Computed values

formula, space group, system, method, result
CuCrHfS4, #74, -, r²SCAN, antiferromagnetic-to-paramagnetic transition temperature 69 K; magnetic ordering temperature in the mean-field approximation 102 K; Weiss constant θ -2.1 K; total magnon bandwidth W_mag 31 meV; maximum magnon velocity 6.8 km/s; minimum magnon velocity v_min 4.2 km/s
InPuO4, #65, -, r²SCAN+U, indium electric field gradient (V_zz) 7.90 ×10²¹ V/m²; η_Q(In) 0.29; absolute value of the nuclear quadrupole coupling constant of indium 147 MHz; highest In NQR frequency 24.4 MHz
ZnCrAs2O7, P21/c, -, r²SCAN+U, E above hull 123 meV atom⁻¹; mass per unit volume 4.62 g/cc
ordered Ge0.3Si0.7, #160, -0.75% (0001) biaxial strain, r²SCAN, average volume per atom 20.6 A^3/atom
YBCO6.5, #69, -, r²SCAN, stiffness coefficient c44 35.8 GPa; stiffness coefficient c55 32.2 GPa; stiffness coefficient c66 86.3 GPa
Mg5Zn4O9, P-3m1, -, r²SCAN, mass per unit volume 5.13 g/cc; energy above the lowest-energy combination of other phases 45 meV atom⁻¹; cohesive energy 4.56 eV/atom
Sn2Bi, #69, -, r²SCAN+rVV10, average partial charge on tin by Bader partitioning 0.07 e; average partial charge on bismuth by Bader partitioning -0.14 e
Sr6Al7O16F, #122, "F-on-O antisite (F_O), Wyckoff position 16e (0.07, 0.19, 0.31), at the chemical potential limit most favorable to the defect", r²SCAN with HSE06 band edges, "defect formation energy ΔH_D,q (q = +1, E_F = E_V) -3.31 eV; defect formation energy ΔH_D,q (q = 0, E_F = E_V) 1.86 eV; defect formation energy ΔH_D,q (q = -1, E_F = E_V) 6.46 eV"
In2AlN3, #36, -, "derived from HSE06, and from the study of doping limits (r²SCAN, against HSE06's band edges)", separation of the n-type and p-type Fermi-level pinning energies 3.66 eV
SnTe2S6, #12, -, HSE06 + spin-orbit coupling, intrinsic S at 600 K -480 uV/K; intrinsic S at 900 K -285 uV/K
Ga3Al4P7, #160, -, PET-MAD-S 1.6+D3(BJ) (machine-learned potential), E_form -0.63 eV/atom
CaLa2As2, #127, -, PET-OMat-S (machine-learned potential), bulk modulus B_0 53 GPa
LaScRu, #129, -, MS-B86bl, average volume per atom 23.6 A^3/atom
(10-2)-oriented Na2Zn2O3 surface, #14, "top layer Na, then Zn, from the bulk band edges", r²SCAN, E_vac − E_VBM 3.80 eV
Cs3WBr8, Cmc21, -, r²SCAN+U+rVV10, net spin moment 0.08 μB/atom
ordered Hf0.5Zr0.5O2, #2, -, r²SCAN, absolute value of the nuclear quadrupole coupling constant of zirconium 23.9 MHz; highest Zr NQR frequency 7.17 MHz